{"compound": "GeSnO4", "space_group": "Cmmm, #65", "method": "rigid-ion Morse (force field)", "cell volume V [Å³]": 127.6, "number of formula units Z": 2}
{"compound": "Se", "space_group": "P3121", "method": "PET-MAD-S 1.6+D3(BJ) (machine-learned potential)", "remark": "doubtful: it relaxed to a cell whose proportions differ from the given one's by over 8%", "cell volume V [Å³]": 82.77, "number of atoms in the cell": 3}
{"compound": "rocksalt carborundum", "space_group": "Fm-3m, #225", "method": "GGA-PBEsol", "volume of the unit cell (Z = 4) [Å³]": 65.65}
{"compound": "Sn3SiSeO7", "space_group": "C2, #5", "method": "r²SCAN", "volume of the unit cell [Å³]": 334.3, "number of atoms in the cell": 24}